ordered ZnSe0.5Te0.5 [P3m1]
functional: PW91
volume of the conventional unit cell (4 atoms): 105.1 Å³
volume per atom: 26.28 Å³

Mn23V2O50 [R-3]
functional: r2SCAN+U+rVV10
volume of the conventional unit cell (hexagonal axes, 225 atoms): 2756 Å³

LiGaS2 [Fdd2]
functional: DFT (PBEsol)
volume of the conventional unit cell (Z = 8): 643.0 Å³

CsTlPo [P-43m]
functional: DFT (PBE)
volume of the conventional unit cell: 597.2 Å³
number of atoms in the cell: 12

Ta2W3TiC6 [P4mm]
functional: DFT (PBEsol)
volume of the conventional unit cell: 125.2 Å³
number of formula units Z: 1

CuZnO2 [P4mm]
functional: r2SCAN+rVV10
volume of the conventional unit cell (Z = 1): 45.64 Å³

Ni3CoO4 [Pm-3m]
functional: r2SCAN+U
volume of the conventional unit cell (Z = 1): 74.24 Å³

ZnHfN2 [P3m1]
functional: r2SCAN meta-GGA
volume of the conventional unit cell (4 atoms): 48.20 Å³

CdCN2 (cadmium carbodiimide) [R-3m]
functional: rev-vdW-DF2
volume of the conventional unit cell (hexagonal axes): 162.1 Å³
number of formula units Z: 3
volume per atom: 13.51 Å³

cubic bismuth(III) fluoride
functional: r2SCAN meta-GGA
volume of the conventional unit cell (16 atoms): 186.1 Å³
volume per atom: 11.63 Å³

Cs3ReH6 [Fm-3m]
functional: DFT (PBEsol)
volume of the conventional unit cell: 759.3 Å³
number of atoms in the cell: 40

La3GaO6 [Cmc21]
functional: r2SCAN meta-GGA
volume of the conventional unit cell (40 atoms): 632.4 Å³

LaAuAl5 [P4/mmm]
functional: PET-OMAD-S (machine-learned potential)
volume of the conventional unit cell: 136.6 Å³
number of formula units Z: 1

SnGeSi6 [Cm]
functional: r2SCAN+SOC
volume of the conventional unit cell: 352.9 Å³
number of formula units Z: 2
volume per atom: 22.06 Å³

GaAl4Sb5 [I-4]
functional: r2SCAN meta-GGA
volume of the conventional unit cell: 586.8 Å³
number of formula units Z: 2

Sn6GePb5 [P3m1]
functional: DFT (PBEsol)
volume of the conventional unit cell: 434.9 Å³
number of formula units Z: 1

HfV3O8 [Pca2_1]
functional: r2SCAN+U
volume of the conventional unit cell: 489.6 Å³
number of atoms in the cell: 48
volume per atom: 10.20 Å³

KTlS5 [Cm]
functional: r2SCAN meta-GGA
volume of the conventional unit cell (14 atoms): 392.2 Å³
volume per atom: 28.01 Å³

ScRe2O6 [P21/c]
functional: r2SCAN meta-GGA
volume of the conventional unit cell: 200.3 Å³
number of atoms in the cell: 18
volume per atom: 11.13 Å³

LiCN (lithium cyanide) [R3m]
functional: r2SCAN meta-GGA
volume of the conventional unit cell (hexagonal axes): 110.8 Å³
number of atoms in the cell: 9
volume per atom: 12.31 Å³

Ir [Im-3m]
functional: r2SCAN+rVV10
volume of the conventional unit cell: 29.66 Å³
number of atoms in the cell: 2

BaSr6Ga4HfTa4O24 [P1]
functional: r2SCAN meta-GGA
volume of the conventional unit cell (Z = 1): 506.8 Å³
volume per atom: 12.67 Å³

ScMnNiSb2 [I212121]
functional: r2SCAN meta-GGA
volume of the conventional unit cell (Z = 4): 418.2 Å³
volume per atom: 20.91 Å³

Sr2Ag2S2Se [C2/m]
functional: r2SCAN meta-GGA
volume of the conventional unit cell (14 atoms): 355.6 Å³